Calculated properties

tetragonal ZrTi₃Pd₂ (P4mm) / DFT-r2SCAN / nearest neighbours (Ti–Pd): 2.69 Å / nearest neighbours (Zr–Ti): 2.97 Å
orthorhombic La₄BiNSe₂ (Cmcm) / r2SCAN+rVV10 / nearest neighbours (La–N): 2.29 Å / nearest neighbours (La–Se): 3.02 Å / nearest neighbours (La–Bi): 3.37 Å
tetragonal CeFe₂Ge₂ (I4/mmm) / DFT-r2SCAN / nearest neighbours (Fe–Ge): 2.48 Å / nearest neighbours (Ce–Ge): 3.11 Å
tetragonal TaRh₅Al₄ (P4/mmm) / DFT-r2SCAN / nearest neighbours (Rh–Al): 2.55 Å / nearest neighbours (Ta–Rh): 2.81 Å